First-principles data

Compound, Space group, Functional, log-log slope of magnetic moment versus volume, Incompressibility K [GPa]
intermetallic Zr2FeCo6, C2/m, r²SCAN, 0.90, 162